Simulation summary

thiospinel nickel cobalt sulfide; r2SCAN; nearest neighbours (Ni–S) 2.16 Å; nearest neighbours (Co–S) 2.24 Å
In3NiRh2Sc3 in P-62m, hexagonal; r2SCAN; nearest neighbours (Ni–In) 2.59 Å; nearest neighbours (Rh–In) 2.80 Å; nearest neighbours (Sc–Rh) 2.84 Å
Ca9CdO10 in C2/m, monoclinic; r2SCAN; nearest neighbours (Ca–O) 2.37 Å; nearest neighbours (Cd–O) 2.41 Å
Co2Fe2Ni5 in C2/m, monoclinic; r2SCAN; nearest neighbours (Co–Ni) 2.45 Å; nearest neighbours (Fe–Co) 2.46 Å; nearest neighbours (Ni–Ni) 2.46 Å
NaGdRe4O16·4H2O in P-4n2; r2SCAN; nearest neighbours (O–H) 0.97 Å; nearest neighbours (Re–O) 1.72 Å; nearest neighbours (Gd–O) 2.39 Å; nearest neighbours (Na–O) 2.42 Å
C11H8BrN3O3 in P2_1, monoclinic; r2SCAN+rVV10; nearest neighbours (C–Br) 1.89 Å
Fe4Rh3Pd in P4/mmm; r2SCAN; nearest neighbours (Fe–Rh) 2.59 Å; nearest neighbours (Fe–Pd) 2.61 Å
Al6LaNi6 in Immm, orthorhombic; r2SCAN; nearest neighbours (Ni–Ni) 2.46 Å; nearest neighbours (Ni–Al) 2.47 Å; nearest neighbours (La–Al) 2.90 Å
Fr2I6MoNa in Fm-3m, cubic; r2SCAN+U+rVV10; nearest neighbours (Mo–I) 2.83 Å; nearest neighbours (Na–I) 3.09 Å; nearest neighbours (Fr–I) 4.19 Å
BMn2O4 in P2_1/c, monoclinic; r2SCAN+U; nearest neighbours (B–O) 1.35 Å; nearest neighbours (Mn–O) 1.89 Å
CdF6MgPb in P-31c, trigonal; r2SCAN; nearest neighbours (Mg–F) 1.99 Å; nearest neighbours (Cd–F) 2.23 Å; nearest neighbours (Pb–F) 2.48 Å
BaV2O2F8 in P-1; r2SCAN+rVV10; nearest neighbours (V–O) 1.57 Å; nearest neighbours (V–F) 1.79 Å; nearest neighbours (Ba–F) 2.74 Å
C2CoGd in Amm2, orthorhombic; r2SCAN; nearest neighbours (C–C) 1.37 Å; nearest neighbours (Co–C) 1.94 Å; nearest neighbours (Gd–C) 2.66 Å
Br3O2Rb4 in C2/c, monoclinic; r2SCAN+rVV10; nearest neighbours (O–O) 1.34 Å; nearest neighbours (Rb–O) 2.87 Å; nearest neighbours (Rb–Br) 3.31 Å
Fe12P7Tb2 in Pm, monoclinic; r2SCAN; nearest neighbours (Fe–P) 2.19 Å; nearest neighbours (Tb–P) 2.82 Å
BiTa3(PO4)6 in R3; r2SCAN; nearest neighbours (P–O) 1.49 Å; nearest neighbours (Ta–O) 1.95 Å; nearest neighbours (Bi–O) 2.30 Å
MnPtSe4 in C2/m; r2SCAN+rVV10; nearest neighbours (Mn–Se) 2.49 Å; nearest neighbours (Pt–Se) 2.51 Å
In2IrLa6 in P-62m, hexagonal; r2SCAN; nearest neighbours (La–Ir) 2.93 Å; nearest neighbours (La–In) 3.43 Å
Co6Nb3Ta4 in R-3m, rhombohedral; r2SCAN; nearest neighbours (Co–Co) 2.42 Å; nearest neighbours (Nb–Co) 2.50 Å; nearest neighbours (Nb–Nb) 2.52 Å; nearest neighbours (Ta–Co) 2.70 Å; nearest neighbours (Ta–Nb) 2.71 Å
Hf3Ni3Sb4 in I-43d; r2SCAN; nearest neighbours (Ni–Sb) 2.52 Å; nearest neighbours (Hf–Ni) 2.77 Å
CCuFKO3 in Pmc2_1, orthorhombic; r2SCAN; nearest neighbours (C–O) 1.26 Å; nearest neighbours (Cu–O) 1.91 Å; nearest neighbours (Cu–F) 1.99 Å; nearest neighbours (K–O) 2.70 Å
ordered Ba0.5Sr0.5Au2 in P6/mmm, hexagonal; r2SCAN; nearest neighbours (Au–Au) 2.77 Å; nearest neighbours (Sr–Au) 3.34 Å; nearest neighbours (Ba–Au) 3.53 Å
InO9Sr3Ti2 in P-3m1, trigonal; r2SCAN; nearest neighbours (Ti–O) 1.89 Å; nearest neighbours (In–O) 2.11 Å; nearest neighbours (Sr–O) 2.78 Å
CrGeRh2 in Fm-3m, cubic; r2SCAN; nearest neighbours (Rh–Cr) 2.61 Å; nearest neighbours (Rh–Ge) 2.61 Å
AgBr4IPb2 in C2/m, monoclinic; r2SCAN+rVV10; nearest neighbours (Ag–Br) 2.85 Å; nearest neighbours (Pb–Br) 2.99 Å; nearest neighbours (Pb–I) 3.34 Å
C20H22CuO4 in P-1, triclinic; r2SCAN+rVV10; nearest neighbours (H–C) 1.08 Å; nearest neighbours (C–O) 1.29 Å; nearest neighbours (C–C) 1.39 Å; nearest neighbours (Cu–O) 1.90 Å
Ac2CeO6Rb2 in C2/m, monoclinic; r2SCAN; nearest neighbours (Ce–O) 2.23 Å; nearest neighbours (Ac–O) 2.48 Å; nearest neighbours (Rb–O) 2.96 Å
PaRb2SrTe4 in P2/m, monoclinic; r2SCAN+rVV10; nearest neighbours (Pa–Te) 3.08 Å; nearest neighbours (Sr–Te) 3.30 Å; nearest neighbours (Rb–Te) 3.56 Å
Se5SnTeTl2 in Cmc2_1, orthorhombic; r2SCAN+rVV10; nearest neighbours (Sn–Se) 2.48 Å; nearest neighbours (Te–Se) 2.49 Å; nearest neighbours (Tl–Se) 3.11 Å
Sc2Si2Zn in P4/mbm, tetragonal; r2SCAN; nearest neighbours (Si–Si) 2.32 Å; nearest neighbours (Zn–Si) 2.58 Å; nearest neighbours (Sc–Si) 2.73 Å
CaRhPt in Imma; r2SCAN; nearest neighbours (Rh–Rh) 2.66 Å; nearest neighbours (Rh–Pt) 2.68 Å; nearest neighbours (Ca–Pt) 3.12 Å
HoNi5Si3 in Pnma, orthorhombic; r2SCAN; nearest neighbours (Ni–Si) 2.24 Å; nearest neighbours (Ho–Si) 2.89 Å